DFT results

Formula & Symmetry & Functional & Remark & Result \\
\hline
PdSn$_3$ with Zn substituted for 2 of the 8 Pd atoms and Al for 10 of the 24 Sn atoms & - & DFT-r2SCAN & it fails the test of stability & volume change on formation from the elements -1.56 %; formation enthalpy ΔH$_f$ -0.2409 eV/atom; energy above competing phases 0.1389 eV/atom \\
α-phosphorus(V) nitride (P3N5) & C2/c & DFT-r2SCAN & - & phonon entropy at 50 K 4.0 J/(mol K); phonon entropy at 100 K 16.8 J/(mol K); phonon entropy at 200 K 52.8 J/(mol K); phonon entropy at 298 K 88.8 J/(mol K); phonon entropy at 600 K 183.2 J/(mol K); phonon entropy at 1000 K 271.2 J/(mol K) \\
La$_4$O & Pm-3m & PBEsol, harmonic & - & ratio of upper to lower edge frequency of the lowest phonon band gap (PBEsol, 1 if no gap) 1.72; ZPE (PBEsol) 23.0 meV per atom; harmonic lattice entropy at 298 K from PBEsol phonons 219.5 J/(mol K) \\
BaWCu2 & P-3m1 & PET-MAD, harmonic, at constant volume, on a structure that the potential relaxed and DFT didn't & - & harmonic heat capacity at 298 K by a learned potential 96.8 J/(mol K) \\
Cs$_2$Pd$_2$NpS$_4$ & C2/m & r2SCAN+rVV10 & - & E$_{hull}$ 60 meV per atom; cohesion energy 4.32 eV atom⁻¹; density of states at the Fermi level 0.30 per eV per atom; bare linear specific-heat coefficient γ$_b$ 6.30 mJ/(mol K²); mass density 6.06 g cm⁻³; formation energy per atom including spin-orbit coupling -1.237 eV atom⁻¹ \\
Y$_2$FeRh$_4$B$_4$ & Fmmm & DFT-r2SCAN & - & E$_{hull}$ 37 meV per atom; cohesion energy 6.09 eV atom⁻¹; density of states at the Fermi level 0.18 per eV per atom; bare linear specific-heat coefficient γ$_b$ 4.6 mJ/(mol K²); mass density 8.04 g cm⁻³ \\
Ti3NbGa2C2 & P3m1 & DFT-r2SCAN & - & E$_{hull}$ 1 meV per atom; cohesion energy 5.98 eV atom⁻¹; density of states at the Fermi level 0.35 per eV per atom; bare linear specific-heat coefficient γ$_b$ 6.64 mJ/(mol K²); mass density 6.02 g cm⁻³ \\
Zr$_2$FeRh & Fm-3m & DFT-r2SCAN & - & E$_{hull}$ 74 meV per atom; cohesion energy 5.81 eV atom⁻¹; density of states at the Fermi level 0.47 per eV per atom; bare linear specific-heat coefficient γ$_b$ 4.40 mJ/(mol K²); mass density 8.25 g cm⁻³ \\